Computed values

At the DFT-r2SCAN level, tetragonal AlCo₂Cu₂Ru₃ (space group I4mm) (remark: doubtful: the cell and its end members may not have kept one structure) shows an energy of mixing from CoRu2Cu and CoAl2Cu in the P4/mmm structure of -63.08 meV/atom.